Calculated properties

Task: estimate the DFT (r2SCAN) result for tetragonal BaNi$_2$SbAs (space group P4/nmm).
Answer: Im ε$_{inter}$ at ħω = 0.5 eV 47, Im ε$_{inter}$ at ħω = 0.75 eV 34, Im ε$_{inter}$ at ħω = 1 eV 26, Im ε$_{inter}$ at ħω = 1.25 eV 13, Im ε$_{inter}$ at ħω = 1.5 eV 11 and Im ε$_{inter}$ at ħω = 2 eV 7.4

Q: What does DFT (r2SCAN) give for the (110) surface of NiPt3 (space group Cmmm) (ending in NiPt over 2 Pt)?
A: The electron work function is 5.25 eV.

Task: estimate the DFT (r2SCAN) result for Ca4In3Al (space group P4/mmm).
Answer: Al-site V$_{zz}$ 0.31 ×10²¹ V/m², Al-site field-gradient asymmetry parameter 0.00, modulus of the aluminum nuclear quadrupole coupling e²Qq/h 1.11 MHz and position of the highest-frequency peak in the aluminum NQR spectrum 0.334 MHz

Task: estimate the DFT (r2SCAN) result for the point defect $\mathrm{V_{Sc}}^{0}$ in tetragonal Sc$_2$SiO$_5$ (space group I4$_1$/amd) (32-atom cell).
Answer: total spin moment m$_s$ of the cell 3 μ_B and largest local magnetic moment (spin contribution) 0.557 μ_B

Task: estimate the r²SCAN+U and HSE06 result for La2FeGeO6 (space group P-1).
Answer: vibrational frequency with the highest IR intensity 369 cm⁻¹, intensity of the strongest infrared line 1674 km/mol, summed IR intensity ΣI_IR 8637 km/mol and ω$_{LO}$,max 688 cm⁻¹

Q: What does r²SCAN, for the best-conducting or the mean polarisation give for NbW4 (space group R-3m) (remark: above a zero of ε1 at 2.13 eV that is too damped to count)?
A: The first plasmon energy E$_p$ (best-conducting or mean polarisation) is 15.30 eV.

Task: estimate the DFT (r2SCAN) result for orthorhombic RbNa$_2$B$_6$O$_{10}$Cl (space group P2$_1$2$_1$2$_1$).
Answer: m$_e$* along a 0.54 m₀, electron mass parallel to the b-axis 0.57 m₀ and effective electron mass in the c direction 0.57 m₀

Task: estimate the DD-RSH-CAM result for Ba on Sr's site in celestine (SrSO4) (space group Pnma).
Answer: (0/2-) level relative to the valence band maximum 8.47 eV and (0/2-) level's depth below the conduction band minimum 2.21 eV

Task: estimate the r²SCAN+SOC result for conduction-band electrons in orthorhombic BaAg$_2$SnSe$_4$ (space group I222) (remark: The undoped crystal's own electrons and holes change the coefficient by 10 μV/K or more up to 10¹⁸ per cm³ at 600 K and up to 10¹⁹ at 900 K, and the second set's often at heavier doping and lower temperature too. Those values hang on the gap, and on giving electrons and holes the same relaxation time. r2SCAN usually makes a gap too narrow. HSE06 gives these bands a gap of 0.88 eV).
Answer: thermopower S with 1e+18 carriers/cm³ at 600 K -386 μV K⁻¹, thermopower S with 1e+19 carriers/cm³ at 600 K -253 μV K⁻¹, thermopower S with 1e+20 carriers/cm³ at 600 K -121 μV K⁻¹ and thermopower S with 1e+21 carriers/cm³ at 600 K -72 μV K⁻¹

Task: estimate the hybrid DFT (HSE06) result for trigonal Ag$_3$Br$_2$Cl (space group P3m1).
Answer: calculated E$_g$^dir 2.41 eV and calculated band gap including spin-orbit coupling 2.36 eV

Q: What does hybrid DFT (HSE06) give for trigonal K$_3$Cu$_2$Cl$_9$ (space group P-3m1)?
A: The magnitude of the largest Cu magnetic moment within atomic spheres is 0.77 μ_B and the magnitude of the largest Cl magnetic moment within atomic spheres is 0.21 μ_B.

Q: What does r²SCAN+U give for orthorhombic Co$_6$OF$_{11}$ (space group Amm2)?
A: The G-modulus is 34.2 GPa, the Young's modulus of elasticity is 93.5 GPa, the Poisson's ratio is 0.37, the crystallographic density D$_x$ is 4.66 g/cm^3, the bulk modulus is 117 GPa and the A^U is 5.7.